| compound | symmetry | system | method | result |
|---|---|---|---|---|
| Se6Sn2Te(40-1) slab | #12 | Se termination above Te, from the bulk band edges | r²SCAN+rVV10 | surface EA 5.22 eV |
| VSe2H | - | sheet, two layers, parallel, Se over Se | r²SCAN+D3(BJ) | EA 4.43 eV |